{"compound": "Cs2TeI4Cl2", "space_group": "C2/m", "method": "r2SCAN meta-GGA", "magnetic moment [μB per formula unit]": 0.00}
{"compound": "Ta3B8", "space_group": "P6/mmm", "method": "r2SCAN meta-GGA", "magnetic moment [μB per formula unit]": 0.00}
{"compound": "Hf6Sn3C4", "space_group": "P-6m2", "method": "DFT (PBEsol)", "magnetic moment [μB per formula unit]": 0.00}
{"compound": "Cd3Br2", "space_group": "P-3m1", "method": "r2SCAN+rVV10", "magnetic moment [μB per formula unit]": 0.00}
{"compound": "WFe2Ni", "space_group": "P4/mmm", "method": "optB88-vdW", "magnetic moment [μB per formula unit]": 1.77}
{"compound": "NaCd3O4", "space_group": "Cmmm", "method": "r2SCAN meta-GGA", "magnetic moment [μB per formula unit]": 1.00}
{"compound": "TiP", "space_group": "P-6m2", "method": "AM05", "magnetic moment [μB per formula unit]": 0.61}
{"compound": "SrAuZn2Ge", "space_group": "I4mm", "method": "r2SCAN meta-GGA", "magnetic moment [μB per formula unit]": 0.00}
{"compound": "ScTiNi2Sn", "space_group": "P4/mbm", "method": "r2SCAN meta-GGA", "magnetic moment [μB per formula unit]": 0.00}
{"compound": "Ca(ClO4)2·4H2O", "space_group": "P-1", "method": "r2SCAN+D3", "magnetic moment [μB per formula unit]": 0.00}
{"compound": "potassium calcium bromide", "space_group": "Pnma", "method": "r2SCAN+rVV10", "magnetic moment [μB per formula unit]": 0.00}
{"compound": "CaScO2", "space_group": "R-3m", "method": "r2SCAN meta-GGA", "magnetic moment [μB per formula unit]": 0.00}
{"compound": "BaLa2ZnO5", "space_group": "I4/mcm", "method": "r2SCAN meta-GGA", "magnetic moment [μB per formula unit]": 0.00}
{"compound": "RuCo7", "space_group": "P-6m2", "method": "HSE06 hybrid DFT", "remark": "doubtful: the run may have ended in a false, metastable or unconverged electronic or spin state; another spin order may be lower", "magnetic moment [μB per formula unit]": 15.68}
{"compound": "MnFeCl4", "space_group": "P21212", "method": "r2SCAN+U", "magnetic moment [μB per formula unit]": 0.00}
{"compound": "UPd4Sn", "space_group": "F-43m", "method": "HSE06 hybrid DFT", "remark": "another spin order may be lower", "magnetic moment [μB per formula unit]": 2.63}
{"compound": "FePt2", "space_group": "I4/mmm", "method": "r2SCAN meta-GGA", "magnetic moment [μB per formula unit]": 3.9}
{"compound": "CsSc3Te4", "space_group": "P63/mmc", "method": "r2SCAN meta-GGA", "magnetic moment [μB per formula unit]": 0.00}
{"compound": "NpCuGe", "space_group": "P63/mmc", "method": "r2SCAN meta-GGA", "magnetic moment [μB per formula unit]": 4.02}
{"compound": "KOsOBr4", "space_group": "C2/m", "method": "r2SCAN+D3(BJ)", "remark": "other calculations of this phase find no net moment", "magnetic moment [μB per formula unit]": 0.99}
{"compound": "Li2CoF4", "space_group": "Imma", "method": "r2SCAN+U", "remark": "the magnetic order is undecided", "magnetic moment [μB per formula unit]": 0.00}
{"compound": "NbMoNi3Si", "space_group": "R3m", "method": "r2SCAN meta-GGA", "magnetic moment [μB per formula unit]": 1.59}
{"compound": "Cu4MnSi2S7", "space_group": "C2", "method": "TASK", "remark": "other calculations of this phase find no net moment", "magnetic moment [μB per formula unit]": 5.00}
{"compound": "calcium chromite spinel", "method": "DFT (PBE)", "magnetic moment [μB per formula unit]": 0.00}